First-principles data

HSEsol gives Ir2Al3 (#139) a volume of the unit cell (10 atoms) of 136.0 Å³ and a volume per atom of 13.60 Å³.
SevenNet-l3i5+D3(BJ) (machine-learned potential) gives γ-Ge3N4 a volume of the unit cell of 563.8 Å³ and a number of atoms in the cell of 56.
r²SCAN+rVV10 gives ReN2H (#156) a volume of the unit cell of 35.40 Å³ and a number of formula units Z of 1.
GGA-PBEsol gives PbMg2N2 (P-3m1) a volume of the unit cell of 72.07 Å³ and a number of formula units Z of 1.